Computed values

LiCuS (space group Cmcm) by HSE06 => calculated band gap 2.28 eV [experiment: LiCuS (phase not stated): optical gap 2.0 eV (assuming indirect transition, sputtered film, optical transmission and reflection)]
ordered BaSb<sub>0.5</sub>As<sub>0.5</sub> (space group P31m) by r2SCAN => calculated band gap 0.47 eV
Ni2Ga3 (space group P-3m1), -1% biaxial strain in the (0001) plane by LDA+SOC => calculated band gap 0.00 eV
cubic Mg<sub>2</sub>Ge by PBEsol (remark: doubtful: the gap is so narrow that the bands may be crossed or inverted) => calculated band gap 0.06 eV [experiment: band gap 0.55 eV (polycrystal, thermal gap, extrapolated to 0 K)]